First-principles data

| formula | space group | case | theory | remark | result |
|---|---|---|---|---|---|
| TlCs$_{4}$I$_{4}$Cl | I4 | uniaxial strain ∥ [100]: +1.6% | GGA-PBEsol | - | lowest optical phonon at the zone centre (negative if imaginary) 23.32 cm⁻¹ |
| ZrSm$_{2}$S$_{5}$ | Pnma | - | r²SCAN | - | rms displacement along one axis at 0 K (Sm) 0.034 Å; rms displacement along one axis at 0 K (Zr) 0.037 Å; rms displacement along one axis at 0 K (S) 0.049 Å |
| film of cubic Pd(110) on orthorhombic Bi$_{2}$S$_{3}$(100) | - | - | r²SCAN+rVV10 | this method failed a lab check: work of separation | work of separation 2.01 J/m² |
| HfNi$_{2}$Ga/ZnO(10$\bar{1}$0) contact | - | - | r²SCAN with HSE06 band edges | this method failed its lab check | electron barrier -0.26 eV; hole barrier 2.76 eV |
| MnP$_{2}$O$_{7}$ | P$\bar{1}$ | - | r²SCAN+U | - | energy above hull 9 meV/atom; density 3.14 g/cm³ |
| Zn$_{5}$Ir$_{4}$ | I4/mmm | - | r²SCAN | - | volume 13.8 Å³ per atom |
| ReGaI$_{6}$ | P$\bar{1}$ | - | r²SCAN+rVV10 | - | formation energy -0.30 eV per atom |
| rocksalt MgS | Fm$\bar{3}$m | Li in an interstitial position (Li$_\text{i}$), at the allowed chemical potentials that minimize its formation energy | r²SCAN with HSE06 band edges | - | formation energy with Fermi level in mid gap 0.70 eV |
| Sn$_{3}$Ga$_{4}$InBa$_{2}$ | P$\bar{4}$m2 | - | r²SCAN | - | volume 27.1 Å³ per atom |
| Pd$_{2}$MnTe$_{2}$ | Ibam | - | r²SCAN | - | resistivity times mean free path along worst axis 51.1 ×10⁻¹⁶ Ω m² |
| CsSiP$_{2}$O$_{7}$F | P2$_{1}$ | 600 K | r²SCAN | - | lattice thermal conductivity 1.3 W/(m K); isotopically pure lattice thermal conductivity 1.3 W/(m K); lattice thermal conductivity in 100 nm grains 1.3 W/(m K); lattice thermal diffusivity 0.54 mm²/s; isochoric heat capacity 2.42 MJ/(m³ K); heat capacity weighted anharmonic linewidth percent of frequency 4.4 |
| TlBr2 | Pnna | holes | HSE06 with spin–orbit coupling | - | Seebeck coefficient at 600 K (doping 1e+18 per cm³) 706 μV/K; Seebeck coefficient at 600 K (doping 1e+19 per cm³) 507 μV/K; Seebeck coefficient at 600 K (doping 1e+20 per cm³) 310 μV/K; Seebeck coefficient at 600 K (doping 1e+21 per cm³) 118 μV/K |
| SrCo2Ge2 | I4/mmm | - | r²SCAN | - | volume 17.9 Å³ per atom |
| VSrO$_{3}$(001) | P2$_{1}$/m | terminated by O over Sr | r²SCAN+U | - | outer atoms move out from slab middle (O) -0.10 Å |
| OsAcRa$_{2}$O$_{6}$ | Fm$\bar{3}$m | - | r²SCAN | - | electron density of states mass 1.3 m_e; effective density of conduction states at 300 K 3.8e+19 per cm³; distance to the next conduction band of its spin 0.52 eV; hole mass 2.3 m_e; hole density of states mass 3.3 m_e; effective density of valence states at 300 K 1.5e+20 per cm³ |
| Ga$_{10}$IrLa$_{2}$(001) | I4/mmm | terminated by Ga over 2 Ga | r²SCAN | - | work function 4.23 eV |